First-principles data

[r2SCAN meta-GGA] Li2Mg30Zn8O39 (Cmmm): magnetic moment per formula unit = 0.00 μB
[DFT (PBEsol)] FeMnGe (Pnma): total magnetic moment = 4.86 μB/formula unit
[HSE06 hybrid DFT] In3Rh6SbS4 (P2/m): magnetic moment = 0.00 μB/formula unit
[r2SCAN meta-GGA] Y4Rh (I41/amd): total magnetic moment = 0.97 μB per formula unit
[r²SCAN+rVV10] HfSe2S (P-1): net moment per formula unit = 0.00 μB
[r2SCAN meta-GGA] BiNi2Te (P-6m2): net moment m per formula unit = 0.00 μB
[r2SCAN meta-GGA] RuMgGdB6 (Pmma) (remark: the magnetic order is undecided): net moment m per formula unit = 6.9 μB
[r2SCAN meta-GGA] BaHSi2B2O8F (Cm): total magnetic moment = 0.00 μB per formula unit
[r2SCAN meta-GGA] CrTiGe (Pnma): total magnetic moment = 0.00 μB/formula unit
[r²SCAN+rVV10] PaHCl2 (P63/mmc): total spin moment = 2.0 μB per formula unit
[DFT (PBEsol)] Zr26PtP27 (Fm-3m): magnetic moment per formula unit = 0.00 μB
[HSE06 hybrid DFT] Ag3NiCo4 (Cmmm) (remark: another spin order may be lower): net magnetic moment = 9.05 μB per formula unit
[r2SCAN meta-GGA] Cu7Pt2 (Cmcm): total spin moment = 0.00 μB/formula unit
[HSE06 hybrid DFT] perovskite CrLuO3: magnetic moment = 0.00 μB/formula unit
[DFT (PBE)] GdOF (Pnma): net magnetic moment = 0.00 μB/formula unit
[DFT (PBEsol)] WTiV2O8 (Pm) (remark: another spin order may be lower): net moment m per formula unit = 3.16 μB
[r²SCAN+rVV10] LiNaSb2Se4 (Imma): magnetic moment = 0.00 μB/formula unit
[DFT (PBE)] CrMnLiCl6 (R3): magnetic moment per formula unit = 2.00 μB
[DFT (PBE)] Co13La2Si4 (C2/m): magnetic moment = 12.41 μB per formula unit
[DFT (PBEsol)] SnVSr2S6 (P-3m1) (remark: another spin order may be lower): net moment per formula unit = 1.00 μB
[r2SCAN meta-GGA] TaLi2SbO6 (Pnn2): net moment = 0.00 μB/formula unit
[r²SCAN+rVV10] InTeBr (P21/c): magnetic moment per formula unit = 0.00 μB
[DFT (PBEsol)] NiCoFe2B2 (Cm) (remark: another spin order may be lower): total spin moment = 5.02 μB per formula unit
[HSE06 hybrid DFT] Heusler AlRh2Mn (remark: other calculations of this phase find no net moment): magnetic moment = 4.71 μB/formula unit
[r2SCAN meta-GGA] HfSe2O8 (Pnma): net moment per formula unit = 0.00 μB
[HSEsol] CdKSb (P-6m2): total moment μ_tot = 0.00 μB per formula unit
[r²SCAN+U] ZrO2 (Pbcn): total magnetic moment = 0.00 μB per formula unit
[r²SCAN+rVV10] ZnTl3Br5 (Pnma): total magnetic moment = 0.00 μB/formula unit
[DFT (PBE)] Co2Mo (Fd-3m) (remark: another spin order may be lower): magnetic moment = 1.77 μB per formula unit
[r2SCAN meta-GGA] Tl8Cd (I4/mmm): net moment = 0.00 μB/formula unit
[DFT (PBEsol)] GaAg (R-3m): total magnetic moment = 0.00 μB per formula unit
[r²SCAN+rVV10] VAlSeS3 (P21/m) (remark: the magnetic order is undecided): net moment per formula unit = 1.31 μB